DFT results

La2Pt4Zn3Al (P-4m2, no. 115) | r2SCAN meta-GGA | quadrupole coupling size (Al): 2.90 MHz | highest NQR line (Al): 0.869 MHz
Ba2BiAlS5 (Cmc21, no. 36) | r2SCAN+rVV10 | quadrupole coupling size (Al): 5.60 MHz | highest NQR line (Al): 1.61 MHz